Calculations on tetragonal TlScTe2 (thallium scandium telluride) (P4/mmm, tetragonal) with PET-OMat-S (machine-learned potential) yield a unit cell volume of 112.3 Å³, a number of formula units Z of 1 and a volume per atom of 28.07 Å³.

With PBEsol, we obtain for trigonal Mg6Te5S (P31m, trigonal) a unit cell volume (12 atoms) of 375.2 Å³.

With r2SCAN, we obtain for In2Zr6P3S6 (R-3) a unit cell volume (hexagonal axes, 51 atoms) of 1129 Å³.

Calculations on cubic intermetallic RbIn (Fd-3m, cubic) with PET-OMat-S (machine-learned potential) yield a unit cell volume (16 atoms) of 601.3 Å³.

Calculations on SrAg6In4 (P-6) with r2SCAN yield a unit cell volume (11 atoms) of 243.8 Å³.

Calculations on monoclinic intermetallic AgCuAl2 (P2/m, monoclinic) with LDA yield a unit cell volume (Z = 1) of 57.42 Å³ and a volume per atom of 14.36 Å³.

Calculations on Au3InGa2C3 (P-62m) with PBEsol yield a unit cell volume (9 atoms) of 142.6 Å³.

With LDA, we obtain for thortveitite-type manganese(II) pyrophosphate a unit cell volume (Z = 2) of 240.2 Å³ and a volume per atom of 10.92 Å³.

With OFR2, we obtain for monoclinic ScYO4 (scandium yttrium oxide) (Cm, monoclinic) a unit cell volume (Z = 2) of 139.1 Å³.

Calculations on monoclinic Ba2Ru3O8 (barium ruthenium oxide) (C2/m, monoclinic) with PBEsol yield a unit cell volume of 376.1 Å³ and a number of formula units Z of 2.

With TM, we obtain for trigonal TiMo2SiC4 (P3m1, trigonal) a unit cell volume (Z = 1) of 95.84 Å³.

With r2SCAN, we obtain for trigonal Ru2Al2Ge (ruthenium aluminum germanide) (P-3m1, trigonal) a unit cell volume (5 atoms) of 76.90 Å³ and a volume per atom of 15.38 Å³.

With r2SCAN+U, we obtain for monoclinic Dy2VO5 (dysprosium vanadium oxide) (P21/c, monoclinic) a unit cell volume (32 atoms) of 429.4 Å³.

Calculations on Pb4Sn2S2TeSe3 (Amm2) with r2SCAN yield a unit cell volume of 710.4 Å³, a number of atoms in the cell of 24 and a volume per atom of 29.60 Å³.

With r2SCAN+rVV10, we obtain for cubic NiSbTe (P213, cubic) a unit cell volume of 251.4 Å³ and a number of formula units Z of 4.

With PBE, we obtain for CuPt-ordered Ga2PAs (R3m) a unit cell volume (hexagonal axes) of 267.0 Å³, a number of atoms in the cell of 12 and a volume per atom of 22.25 Å³.